First-principles data

formula  space group  functional  real dielectric function ε_1(633 nm)  absorptive part ε_2 of the complex permittivity for 633 nm light
Sr₃Zn₃Ga₈ intermetallic  C2/m, monoclinic  DFT (r2SCAN)  -13  22
Sr₃LaPd₈ intermetallic  R3m, rhombohedral  DFT (r2SCAN)  -3.9  25
La2Ir  P-3m1  r²SCAN+rVV10  -4.7  9.6
Ba2Sr2Au3  I213  DFT (r2SCAN)  -10  8.3
CuAgAu₆ intermetallic  P4/mmm, tetragonal  DFT (r2SCAN)  -10  3.3
fluorite-type CoSi₂  -  DFT (r2SCAN)  0.63  3.9
Ca3PtAl3  C2/m  DFT (r2SCAN)  -8.2  13
EuAgSeF  P4/nmm, tetragonal  DFT (r2SCAN)  5.9  0.69
Y₄Rh₇As₆ (yttrium rhodium arsenide)  Im3̄m, cubic  DFT (r2SCAN)  5.1  22
MgIr₂O₆ (magnesium iridium oxide)  P4₂/mnm, tetragonal  DFT (r2SCAN)  -0.37  4.2
Sr3In4Ge2  C2/m  DFT (r2SCAN)  9.7  30
CoGa2  Fddd  DFT (r2SCAN)  4.2  11
YMgRh₄In₂ intermetallic  P4/mmm, tetragonal  DFT (r2SCAN)  -2.8  19
Sr₂Pt₆SiP  R3̄m, rhombohedral  DFT (r2SCAN)  3.5  17
Mg2Zn2In3  Cmmm  DFT (r2SCAN)  -33  26
Pd₇InBi₂As₂ (palladium indium bismuth arsenide)  C2/m, monoclinic  DFT (r2SCAN)  -14  22